[r²SCAN] Sr₃Al₁₀Si₂(109) slab (space group I4/mmm): workfunction = 3.76 eV
[r2SCAN+rVV10] C₁₂H₂₄Al₂F₁₂N₂₄Zn₃ (space group R3̄): atomic volume = 10.1 Å3/atom
[r²SCAN] Ba₂CuAu₆Sn (space group C2/m): number of 5s electrons per tin atom in filled states = 1.6, occupied Sn 5s band center relative to the Fermi level = -7.94 eV, number of 5p electrons per tin atom in filled states = 3.3, occupied Sn 5p band center relative to the Fermi level = -3.32 eV
[r²SCAN] MnNi₂Zn(100) slab (space group I4/mmm), 5.6 Å slab: workfunction = 4.45 eV
[r2SCAN+rVV10] Cs₃In₂I₇ (space group I4/mmm): visible light transmittance of a 10 nm film = 89 %, width of the photon-energy range with hyperbolic dispersion = 0.51 eV, interband ε_2 averaged over 800–2500 nm = 0.77
[r²SCAN] RbCu₂CrS₄ (space group Ama2): number of 4p electrons per rubidium atom in filled states = 6.0, occupied Rb 4p band center relative to the Fermi level = -11.10 eV, number of 3d electrons per copper atom in filled states = 9.6, occupied Cu 3d band center relative to the Fermi level = -2.69 eV, number of 3d electrons per chromium atom in filled states = 5.0, occupied Cr 3d band center relative to the Fermi level = -3.06 eV
[r²SCAN] ScMnNi (space group Imma): elastic constant C44 = 68.1 GPa, elastic constant C55 = 76.8 GPa, elastic constant C66 = 58.5 GPa
[r2SCAN+rVV10] NiThI (space group C2/m): Re ε_r at 633 nm wavelength = 8.2, Im(ε) at 633 nm = 6.7